First-principles data

formula & symmetry & method & result \\
\hline
Zn₂MgCa₅ & I4/mcm, tetragonal & r2SCAN & unscreened intraband plasma energy 3.36 eV; lowest plasmon energy 10.05 eV; plasmonic quality factor −ε1/ε2 at 633 nm 2.1; opaque-surface solar absorptance α_sol 22 %; visible transmittance T_vis at a film thickness of 10 nm 55 %; hyperbolic bandwidth 0.00 eV \\
Y3CuAu2 & P-3m1 & r2SCAN & unscreened intraband plasma energy 4.47 eV; minimum principal-axis bare plasma energy ħω_p,min 4.32 eV; lowest plasmon energy 12.01 eV; plasmonic quality factor −ε1/ε2 at 633 nm 0.72; opaque-surface solar absorptance α_sol 38 %; visible transmittance T_vis at a film thickness of 10 nm 57 % \\
PtCo₂Ti₃ & P4/mmm, tetragonal & r2SCAN & unscreened intraband plasma energy 4.07 eV; minimum principal-axis bare plasma energy ħω_p,min 2.78 eV; lowest plasmon energy 14.71 eV; opaque-surface solar absorptance α_sol 46 %; visible transmittance T_vis at a film thickness of 10 nm 24 %; hyperbolic bandwidth 0.00 eV \\
PtRhCa₂P₂ & Pmc2₁, orthorhombic & r2SCAN & unscreened intraband plasma energy 2.67 eV; minimum principal-axis bare plasma energy ħω_p,min 1.94 eV; lowest plasmon energy 16.47 eV; opaque-surface solar absorptance α_sol 57 %; visible transmittance T_vis at a film thickness of 10 nm 31 %; hyperbolic bandwidth 0.00 eV \\